DFT results

| Compound | Symmetry | System | Theory | Result |
|---|---|---|---|---|
| B2AlP2As | I-4m2 | - | PET-OMat-S (machine-learned potential) | lowest zone-center optical phonon frequency (negative if imaginary) 158.7 cm-1 |
| Im-3m Nb(111)/Fm-3m Na₂Se(111) | - | - | r²SCAN+rVV10 | shortest film–substrate distance 2.73 Å; interface dipole Δ 2.23 eV |
| Sr2CuAu3Ga4 | P-4m2 | - | r²SCAN | maximum ρλ over the transport axes 27.5 ×10⁻¹⁶ Ω m² |
| tetragonal Ag₂CuInS₄ | I-4 | evaluated at temperature T = 300 K | r²SCAN | cubic anharmonicity of the forces at classical thermal amplitudes as a percentage of the harmonic term 27; percentage contribution of four-phonon processes to the scattering of heat-carrying phonons 25; percentage of lattice thermal conductivity from wave-like tunnelling 3 |